compound  symmetry  theory  result
NiSnB2O6  R-3, #148  r2SCAN  cell volume (hexagonal axes) 282.9 Å³; number of formula units Z 3
GeSi7  Pm, #6  PBEsol  cell volume 162.5 Å³; number of atoms in the cell 8; volume per atom 20.32 Å³
gallium selenide (GaSe)  P-3m1, #164  HSE06+D3  cell volume 94.52 Å³; number of formula units Z 2
Ru2LaSi2N  I4/mmm, #139  r2SCAN+SOC  cell volume 192.3 Å³; number of atoms in the cell 12
Na2U3F12  P3  r2SCAN  cell volume (Z = 1) 242.2 Å³
Ta2MgS4  Pnnm, #58  PET-OMat-S (machine-learned potential)  cell volume 253.7 Å³; number of formula units Z 2
PO2  C2, #5  PBE  cell volume 498.7 Å³; number of atoms in the cell 24
Co2ScBSi  I4mm, #107  PET-OMat-S (machine-learned potential)  cell volume 118.2 Å³; number of formula units Z 2